Calculated properties

TiPo<sub>3</sub>O<sub>8</sub> (Ia-3), gap: HSE06, wavelength: 589, thickness: 500 | r2SCAN with independent particles and HSE06's gap, at 589 nm | refractive index at 589 nm (for photon energies below the direct gap): 2.46 | refractive-index anisotropy Δn at 589 nm (when below the direct energy gap): 0.000